{"compound": "CsSnI3", "space_group": "Pnma", "method": "r²SCAN+rVV10", "magnetic moment per atom [μ_B/atom]": 0.00}
{"compound": "Lu2ZnTiO6", "space_group": "R3", "method": "DFT-r2SCAN", "mass density [g cm⁻³]": 7.78, "E_coh [eV atom⁻¹]": 6.34}